Compound; Symmetry; Theory; Remark; Result
In-Sn-Zn-Ga-O glass (cation ratio In:Sn:Zn:Ga = 56:19:19:6); -; r2SCAN with HSE06's shift; a learned potential made the glass; index of refraction at 633 nm 2.103
Mg₃Y₃ZnSi₂; P-62m; PET-MAD-S 1.6 (machine-learned potential); -; "elastic constant C44 64.24 GPa; Poisson's ratio νH in the Hill approximation 0.201; polycrystalline longitudinal sound velocity 5.737 km s⁻¹; speed of sound (shear waves, polycrystal) 3.508 km s⁻¹; θD from elastic constants 413.8 K"